First-principles data

| Crystal | Symmetry | Method | Remark | E_f [eV per atom] |
|---|---|---|---|---|
| Ru4IrRhSi2 | P-4m2 | vdW-DF-cx | doubtful: it includes the strain energy of another functional's geometry | 0.0 |